DFT results

Crystal & Space group & Functional & Result \\
\hline
Ca$_{2}$Sr & Cmcm, #63 & DFT (r2SCAN) & unit-cell volume 567.8 Å³; number of atoms in the cell 12 \\
BeMg$_{3}$S$_{4}$ & I$\bar{4}$2m, #121 & DFT (r2SCAN) & cell volume V 325.0 Å³; number of atoms in the cell 16; volume per atom 20.31 Å³ \\
GaAgCd$_{4}$O$_{6}$ & P2/m, #10 & DFT (PBE) & unit-cell volume (12 atoms) 155.4 Å³ \\
LuPrSe$_{3}$ & Cmcm, #63 & optB88-vdW & cell volume V 529.0 Å³; number of formula units Z 4 \\